Calculated properties

Pd₂Al in Pnma by r2SCAN => conventional cell volume 172.1 Å³, number of atoms in the cell 12
YCBr in C2/m by PBE => unit cell volume (12 atoms) 288.8 Å³
Mg3ZnS4 in P3m1 by PW91 => conventional cell volume 181.1 Å³, number of formula units Z 1
TiPdSi in P4/nmm by MS-PBEl => volume of the unit cell 89.87 Å³, number of formula units Z 2
SnSi₂ in P6/mmm by PET-OMAD-S (machine-learned potential) => volume of the unit cell (Z = 1) 58.35 Å³, volume per atom 19.45 Å³
zircon ScVO₄ by r2SCAN => unit cell volume 283.4 Å³, number of atoms in the cell 24
TaNi6Si4 in P-6m2 by r2SCAN => unit-cell volume 128.7 Å³, number of formula units Z 1, volume per atom 11.70 Å³
GeSiO₄ in C2 by r2SCAN => unit-cell volume 471.2 Å³, number of atoms in the cell 36